DFT results

MoHf2SiC4 (#156) by MACE-MPA-0 (machine-learned potential) => cell volume (Z = 1) 110.8 Å³, volume per atom 13.85 Å³
VHfO4 (#12) by r²SCAN+U => cell volume (24 atoms) 311.5 Å³
ZnMgCa4 (#123) by r²SCAN => cell volume 196.3 Å³, number of formula units Z 1
PdK2Se2 (#36) by SevenNet-0 (machine-learned potential) => cell volume 576.3 Å³, number of atoms in the cell 20
ordered LaTa0.5Nb1.5Ru2 (#21) by r²SCAN => cell volume (20 atoms) 417.5 Å³, volume per atom 20.87 Å³
FeMn (#187) by MEAM (force field) => cell volume (Z = 1) 24.08 Å³
Ti2Pb (P63/mmc) by HSE06 => cell volume 112.3 Å³, number of atoms in the cell 6
HfGeO4 (I41/a) by r²SCAN => cell volume (24 atoms) 247.9 Å³
9R-BaMnO3 (R-3m) by HSE06 => cell volume (hexagonal axes, Z = 9) 578.7 Å³
AlIr2Nb (#225) by LDA => cell volume (16 atoms) 236.3 Å³
Al2CuAsTe2 (#119) by HSE06 => cell volume (12 atoms) 311.5 Å³
Ga2NaKH6 (#163) by r²SCAN => cell volume 327.0 Å³, number of formula units Z 2
Sc2Sb (#129) by r²SCAN+rVV10 => cell volume (Z = 2) 138.0 Å³
SnCa2Sr3S6 (#63) by r²SCAN => cell volume (48 atoms) 1234 Å³
chromium thiophosphate (CrPS4) (#12) by PBE => cell volume 587.8 Å³, number of atoms in the cell 24, volume per atom 24.49 Å³
FeLiS2 (#12) by SevenNet-l3i5 (machine-learned potential) => cell volume (8 atoms) 114.3 Å³, volume per atom 14.29 Å³
Ta3SiGe4 (#215) by r²SCAN+SOC => cell volume (Z = 1) 193.1 Å³
SnSe2 (I4/mmm) by r²SCAN+rVV10 => cell volume 288.9 Å³, number of formula units Z 4
BaLiNa2H4F (#140) by r²SCAN+rVV10 => cell volume (Z = 4) 482.4 Å³, volume per atom 13.40 Å³
Sc2HgSeTe3 (#1) by revM06 => cell volume 245.8 Å³, number of atoms in the cell 7
Pt2IrMo3 (#123) by PET-OMat-S (machine-learned potential) => cell volume (Z = 1) 91.46 Å³
Mn2Ge2STe3 (#160) by r²SCAN (remark: not the ground state) => cell volume (hexagonal axes) 580.6 Å³, number of formula units Z 3, volume per atom 24.19 Å³
V2Cr2MgS8 (#44) by r²SCAN => cell volume 488.5 Å³, number of atoms in the cell 26
HgY2O2Cl4 (#4) by r²SCAN => cell volume (18 atoms) 415.8 Å³, volume per atom 23.10 Å³
ordered Hg0.75Cd0.25Se0.5Te0.5 (#160) by Stillinger-Weber (force field) => cell volume (hexagonal axes) 738.1 Å³, number of atoms in the cell 24
Al2Co4OsCr (#166) by PET-OMat-S (machine-learned potential) => cell volume (hexagonal axes) 291.5 Å³, number of formula units Z 3, volume per atom 12.15 Å³
PbSnC2 (#156) by r²SCAN+rVV10 => cell volume 286.3 Å³, number of formula units Z 4
CuRh2Ca2Si3 (#38) by r²SCAN => cell volume (Z = 2) 281.6 Å³, volume per atom 17.60 Å³
Ti2CCl2 (#164) by rev-vdW-DF2 => cell volume 76.95 Å³, number of atoms in the cell 5
ZnPd3 (#47) by vdW-DF-cx => cell volume 57.46 Å³, number of formula units Z 1
Hg4CdSSeTe3 (#8) by r²SCAN => cell volume 640.3 Å³, number of formula units Z 2, volume per atom 32.02 Å³
Hg3AuCaCs (#156) by r²SCAN => cell volume 189.7 Å³, number of formula units Z 1